Task: estimate the DFT (r2SCAN) result for NbIrSi [F-43m].
Answer: lowest optical phonon at the zone centre (negative if imaginary) 234.9 cm⁻¹, mean linear thermal expansion coefficient at 300 K 5.023 10⁻⁶/K, mean Grüneisen parameter at 300 K 1.538, heat capacity at constant pressure at 300 K 67.62 J/(mol K) and entropy at 298.15 K 78.66 J/(mol K)

Task: estimate the PET-OMAD-S (machine-learned potential) result for ordered Hf₀.₅Zr₀.₅O₂ [P2₁/m].
Answer: lowest optical phonon at the zone centre (negative if imaginary) 86.83 cm⁻¹, mean linear thermal expansion coefficient at 300 K 6.965 10⁻⁶/K, mean Grüneisen parameter at 300 K 1.229, heat capacity at constant pressure at 300 K 57.00 J/(mol K) and entropy at 298.15 K 54.66 J/(mol K)

Task: estimate the DFT (PBEsol) result for MgYPt₂ [Fm-3m].
Answer: lowest optical phonon at the zone centre (negative if imaginary) 70.96 cm⁻¹, mean linear thermal expansion coefficient at 300 K 13.76 10⁻⁶/K, mean Grüneisen parameter at 300 K 2.281, heat capacity at constant pressure at 300 K 99.64 J/(mol K) and entropy at 298.15 K 171.44 J/(mol K)

Task: estimate the DFT (r2SCAN) result for CuCdInS₃ [Cm].
Answer: lowest optical phonon at the zone centre (negative if imaginary) 57.23 cm⁻¹, mean linear thermal expansion coefficient at 300 K 6.869 10⁻⁶/K, mean Grüneisen parameter at 300 K 0.828, heat capacity at constant pressure at 300 K 138.72 J/(mol K) and entropy at 298.15 K 209.10 J/(mol K)

Q: What does DFT (PBEsol) give for PtAl₄ [I4/mmm]?
A: The lowest optical phonon at the zone centre (negative if imaginary) is 72.69 cm⁻¹, the mean linear thermal expansion coefficient at 300 K is 16.28 10⁻⁶/K, the thermal expansion coefficient across the c axis at 300 K is 16.52 10⁻⁶/K, the thermal expansion coefficient along the c axis at 300 K is 15.80 10⁻⁶/K, the mean Grüneisen parameter at 300 K is 2.193 and the heat capacity at constant pressure at 300 K is 119.05 J/(mol K).

Task: estimate the DFT (PBEsol) result for AgAlSiO4 [I-4].
Answer: lowest optical phonon at the zone centre (negative if imaginary) 69.18 cm⁻¹, mean electronic relative permittivity 3.138, mean linear thermal expansion coefficient at 300 K 6.636 10⁻⁶/K, mean Grüneisen parameter at 300 K 0.743, heat capacity at constant pressure at 300 K 120.54 J/(mol K) and entropy at 298.15 K 138.25 J/(mol K)

Q: What does PET-OMAD-S (machine-learned potential) give for In3PAsSb [P3m1]?
A: The lowest optical phonon at the zone centre (negative if imaginary) is 33.07 cm⁻¹, the mean linear thermal expansion coefficient at 300 K is 3.637 10⁻⁶/K, the thermal expansion coefficient across the c axis at 300 K is 4.933 10⁻⁶/K, the thermal expansion coefficient along the c axis at 300 K is 1.046 10⁻⁶/K, the mean Grüneisen parameter at 300 K is 0.419 and the heat capacity at constant pressure at 300 K is 141.96 J/(mol K).

Measurements on Cu3Al (phase not stated) find a heat capacity of 96.4 J/(mol K) (298 K).
Q: What does DFT (PBEsol) give for Cu₃Al [P6₃/mmc]?
A: The lowest optical phonon at the zone centre (negative if imaginary) is 122.1 cm⁻¹, the mean linear thermal expansion coefficient at 300 K is 14.14 10⁻⁶/K, the thermal expansion coefficient across the c axis at 300 K is 14.10 10⁻⁶/K, the thermal expansion coefficient along the c axis at 300 K is 14.22 10⁻⁶/K, the mean Grüneisen parameter at 300 K is 1.999 and the heat capacity at constant pressure at 300 K is 95.72 J/(mol K).

Q: What does PET-OMAD-S (machine-learned potential) give for Ti₂Al [P6₃/mmc]?
A: The lowest optical phonon at the zone centre (negative if imaginary) is 98.25 cm⁻¹, the mean linear thermal expansion coefficient at 300 K is 9.561 10⁻⁶/K, the mean Grüneisen parameter at 300 K is 1.313, the heat capacity at constant pressure at 300 K is 68.07 J/(mol K) and the entropy at 298.15 K is 79.02 J/(mol K).

Measurements on W (Im-3m) find a Grüneisen parameter of 1.62 (derived from expansion, compressibility and heat capacity) and a heat capacity of 24.6 J/(mol K) (298 K). Measurements on W (bcc, Im-3m) find a standard entropy of 32.64 J/(mol K) (298.15 K). Measurements on W (phase not stated) find a linear thermal expansion coefficient of 4.5 10⁻⁶/K (293 K, recommended value).
Q: What does DFT (PBEsol) give for beta-W?
A: The lowest optical phonon at the zone centre (negative if imaginary) is 99.89 cm⁻¹, the mean linear thermal expansion coefficient at 300 K is 4.311 10⁻⁶/K, the mean Grüneisen parameter at 300 K is 1.661, the heat capacity at constant pressure at 300 K is 24.19 J/(mol K) and the entropy at 298.15 K is 34.04 J/(mol K).

Q: What does DFT (r2SCAN) give for InAlBSb3 [Cm]?
A: The lowest optical phonon at the zone centre (negative if imaginary) is 50.44 cm⁻¹, the mean linear thermal expansion coefficient at 300 K is 5.242 10⁻⁶/K, the mean Grüneisen parameter at 300 K is 0.686, the heat capacity at constant pressure at 300 K is 134.46 J/(mol K) and the entropy at 298.15 K is 196.98 J/(mol K).

Q: What does DFT (r2SCAN) give for PbSiS₄ [I-4]?
A: The lowest optical phonon at the zone centre (negative if imaginary) is 80.97 cm⁻¹, the mean linear thermal expansion coefficient at 300 K is 13.99 10⁻⁶/K, the mean Grüneisen parameter at 300 K is 0.510, the heat capacity at constant pressure at 300 K is 131.34 J/(mol K) and the entropy at 298.15 K is 187.44 J/(mol K).